Crystal & Space group & Theory & Calculated a$_{V}$ (lowest direct gap) [eV] & Hydrostatic bulk modulus [GPa] \\
\hline
TiHfBa$_{2}$N$_{4}$ & P4mm & r2SCAN & 1.07 & 107 \\